Computed values

## CdZn4Se5 (I-4m2), interstitial Zn
r2SCAN with HSE06 band edges results
remark: further charges may be stable
emission width at 300 K (hole capture at charge 0): 0.36 eV

## thallium telluride Tl₂Te (No. 164)
r2SCAN+rVV10 results
density: 8.60 g/cm³
energy above competing phases: 27 meV/atom
cohesive energy: 2.72 eV/atom
lab value: Tl2Te (C2/c): cohesive energy 2.22 eV per atom (heats of formation)